Calculated properties

## MgTiIrZn (F-43m)
BLYP results
density of states within about 0.2 eV of the Fermi energy: 0.780 states/eV per atom
mean carrier speed at the Fermi energy: 3.174 10⁵ m/s

## Sc2CoGa (P4/mmm)
r²SCAN results
remark: metallic, and in good metals electrons carry most of the heat
K/μ: 1.49
speed of longitudinal sound waves: 5.78 km s⁻¹
shear wave velocity: 3.44 km s⁻¹
Debye-averaged speed of sound: 3.81 km s⁻¹
TD: 439 K
minimal lattice thermal conductivity (k_min): 1.1 W/(m·K)

## MgYCu2 (P63/mmc)
SevenNet-0 (machine-learned potential) results
E_f: -0.2 eV atom⁻¹

## NdRh6Ge4 (P-6m2), at 16 GPa
SevenNet-0 (machine-learned potential) results
V/N: 15 Å3/atom